Computed values

zinc metasilicate (space group R3c, no. 161) was studied in PBE0, where its DFT-PBE0 energy gap E<sub>g</sub> equals 6.58 eV.